First-principles data

Within DFT (r2SCAN), NaCuSe<sub>2</sub> (#58) is found to have a formation energy of -0.6 eV per atom.
Rb<sub>5</sub>EuMo<sub>4</sub>O<sub>16</sub> (#10) was studied in DFT (r2SCAN), where its formation energy equals -2.4 eV per atom.
Within DFT (r2SCAN), K<sub>2</sub>CaRhO<sub>4</sub> (#10) is found to have a formation energy of -1.7 eV per atom.
Within r2SCAN+rVV10, Co<sub>2</sub>Au<sub>2</sub>Se<sub>5</sub> (#194) is found to have a formation energy of -0.1 eV per atom.
AgSnGe<sub>2</sub>Se<sub>4</sub> (#42) was studied in DFT (r2SCAN), where its formation energy equals -0.2 eV per atom.
Within r2SCAN+rVV10, Ni<sub>11</sub>Ge<sub>2</sub>Se<sub>4</sub> (#99) is found to have a formation energy of -0.3 eV per atom.
Within DFT (r2SCAN), NaLiGeTeO6 (R3) is found to have a formation energy of -1.8 eV per atom.
Within r2SCAN+rVV10, monoclinic Te3 Tl2 U1 (C2/m) is found to have a formation energy of -0.7 eV per atom.
Cu<sub>2</sub>Ta<sub>4</sub>O<sub>11</sub> (#15) was studied in hybrid DFT (HSE06), where its formation energy equals -2.5 eV per atom.
Within DFT (r2SCAN), NaNpN2 (C2/m) is found to have a formation energy of -1.2 eV per atom.
Within DFT (r2SCAN), TaMn (#221) is found to have a formation energy of -0.1 eV per atom.
CdZn<sub>5</sub>Te<sub>6</sub> (#160) was studied in optB86b-vdW, where its formation energy equals -0.4 eV per atom.
Within MACE-MPA-0 (machine-learned potential), Zr<sub>3</sub>SnH (#221) is found to have a formation energy of -0.5 eV per atom.
Rb2ReBr4F2 (C2/m) was studied in r2SCAN+rVV10, where its formation energy equals -1.7 eV per atom.
Rb<sub>2</sub>CuVS<sub>4</sub> (#70) was studied in r2SCAN+rVV10, where its formation energy equals -1.2 eV per atom.
A randomly substituted solid solution of Gd<sub>0.625</sub>Sc<sub>0.375</sub>AlO<sub>3</sub> (#62) was studied in DFT (r2SCAN), where its formation energy equals -3.5 eV per atom.
Within r2SCANh, Rb<sub>4</sub>La<sub>4</sub>Ta<sub>6</sub>ReSbO<sub>28</sub> (#8) is found to have a formation energy of -3.0 eV per atom.
Within hybrid DFT (HSE06), LiBeP (P-6m2) (remark: doubtful: it includes the strain energy of another functional's geometry) is found to have a formation energy of -0.6 eV per atom.
Within DFT (r2SCAN), HfTiCoSi<sub>2</sub> (#119) (remark: doubtful) is found to have a formation energy of -0.2 eV per atom.
In2ZrSe3 (P21/m) was studied in TPSS (remark: doubtful: it includes the strain energy of another functional's geometry), where its formation energy equals -0.9 eV per atom.
Within DFT (r2SCAN), EuCuP<sub>2</sub>O<sub>7</sub> (#2) is found to have a formation energy of -2.5 eV per atom.
Within DFT (r2SCAN), W2MoAl (P42/mmc) is found to have a formation energy of -0.1 eV per atom.
Within rev-vdW-DF2, SbPTe (P4/nmm) (remark: doubtful: it includes the strain energy of another functional's geometry) is found to have a formation energy of 0.2 eV per atom.
Sc8AsP3Te3 (R-3m) was studied in DFT (r2SCAN), where its formation energy equals -1.4 eV per atom.
Y<sub>2</sub>Al (#140) was studied in TM (remark: doubtful: it includes the strain energy of another functional's geometry), where its formation energy equals -0.2 eV per atom.
Within hybrid DFT (HSE06), Ti4CoS8 (C2/m) (remark: doubtful: it includes the strain energy of another functional's geometry) is found to have a formation energy of -1.4 eV per atom.
RbMg<sub>2</sub>AsI<sub>2</sub> (#115) was studied in r2SCAN+rVV10, where its formation energy equals -1.1 eV per atom.
Within r2SCAN+rVV10, Cd<sub>2</sub>AsI (#122) is found to have a formation energy of -0.3 eV per atom.
B6As5Sb (Pm) was studied in MACE-MPA-0+D3(BJ) (machine-learned potential), where its formation energy equals 0.1 eV per atom.
LaCoGe<sub>3</sub> (#107) was studied in B3LYP, where its formation energy equals -0.4 eV per atom.
Within r2SCAN+SOC, Sr2ThLi2Te5 (C2/m) is found to have a formation energy of -1.6 eV per atom.
RhPt<sub>3</sub>B (#71) was studied in DFT (r2SCAN), where its formation energy equals -0.1 eV per atom.